Simulation summary

Calculations on NiLiGe (P4/nmm, tetragonal) with r2SCAN meta-GGA yield a ρ(300 K) for 8 nm × 8 nm wire from r2SCAN of 22.2 uOhm cm.

Calculations on ReSc3C4 (Immm, orthorhombic) with r2SCAN meta-GGA yield a ρ(300 K) for 8 nm × 8 nm wire from r2SCAN of 29.5 uOhm cm.

With r2SCAN meta-GGA, we obtain for Al3PtY3Ge2 (P-62m, hexagonal) a ρ(300 K) for 8 nm × 8 nm wire from r2SCAN of 91.4 uOhm cm.

With r2SCAN meta-GGA, we obtain for Ga5Rh (I4/mcm, tetragonal) a ρ(300 K) for 8 nm × 8 nm wire from r2SCAN of 64.9 uOhm cm.